Computed values

Co2Cu2InAl in P-6m2
functional: PBE
remark: another spin order may be lower
magnetic moment: 1.94 μB/formula unit

CoNi in R-3m
functional: WC
total magnetic moment: 2.25 μB per formula unit

HfV3S3Se5 in Pm
functional: rVV10
remark: another spin order may be lower
net moment per formula unit: 3.16 μB

Cl6NaPPd in P-1
functional: r2SCAN+rVV10
net magnetic moment: 0.00 μB/formula unit

BaPbSi2O6 in Cmcm
functional: r²SCAN
total spin moment: 0.00 μB per formula unit

Br6IrK2 in C2/m
functional: PBEsol
magnetic moment per formula unit: 0.79 μB

Fe2InO4 in R-3m
functional: PBEsol
remark: another spin order may be lower
magnetic moment: 9.00 μB/formula unit

CaCuPt2O6 in C2/m
functional: r2SCAN+U
remark: the magnetic order is undecided
magnetic moment: 0.00 μB/formula unit

Lu2N8Sc4W in C2/m
functional: LDA
total spin moment: 0.00 μB per formula unit

BaH3NaPt in P6_3/mmc
functional: r²SCAN
total spin moment: 0.00 μB per formula unit

TiS2 in P-3m1
functional: LDA
magnetic moment: 0.00 μB/formula unit

Ac2HfS4Se in Pmc2_1
functional: r2SCAN+rVV10
total magnetization: 0.00 μB per formula unit

Al3Co6CrV2 in Immm
functional: r²SCAN
remark: another spin order may be lower
net moment: 7.00 μB/formula unit

F6NbZn in P2_1/c
functional: r²SCAN
magnetic moment: 0.00 μB/formula unit

Bi3La5 in P6_3/mcm
functional: r2SCAN+rVV10
remark: the magnetic order is undecided
total magnetization: 1.65 μB per formula unit

SnGe3W4O16 in R3
functional: r²SCAN
magnetic moment: 0.00 μB/formula unit

CdCo3Ge2 in P6/mmm
functional: PBEsol
remark: another spin order may be lower
net moment: 0.90 μB/formula unit

LiO4PPb in Cc
functional: PBEsol
magnetic moment per formula unit: 0.00 μB

Sc2GeO in R-3m
functional: r²SCAN
net magnetic moment: 0.00 μB per formula unit

Bi2NiTi4 in I4/mcm
functional: r²SCAN
total magnetization: 0.00 μB per formula unit

GdNiAl3 in I4mm
functional: PW91
remark: another spin order may be lower
magnetic moment: 7.13 μB/formula unit

CsPtSb in P-6m2
functional: r²SCAN
magnetic moment: 0.00 μB/formula unit

Mn4Na2O7Zn2 in P4_2/mnm
functional: r²SCAN
total spin moment per formula unit: 0.00 μB

Y4Cu2S in C2/m
functional: r²SCAN
total magnetic moment: 0.00 μB per formula unit

GePtY in Imm2
functional: PBEsol
total magnetic moment: 0.00 μB/formula unit

Cs2Cu2S2Se2Sn in C2/c
functional: r2SCAN+rVV10
total spin moment: 0.00 μB per formula unit

C2Hf3Si in P6_3/mmc
functional: r²SCAN
magnetic moment: 0.00 μB per formula unit

Li4B3C5 in P63/mmc
functional: r²SCAN
net magnetic moment: 0.00 μB/formula unit

VSbO4 in I41/amd
functional: r2SCAN+rVV10
total spin moment per formula unit: 0.00 μB

Br5Cr2 in C2/c
functional: WC
remark: another spin order may be lower
magnetic moment per formula unit: 7.0 μB

CeSF in P63/mmc
functional: PBEsol+SOC
remark: another spin order may be lower
total spin moment: 0.90 μB per formula unit

K2O6Te2Zn in R-3m
functional: r²SCAN
net magnetic moment: 0.00 μB per formula unit